Simulation summary

compound	symmetry	functional	remark	calculated bandgap [eV]
ErIBr2	C2/m, No. 12	HSE06	4f levels left out	4.24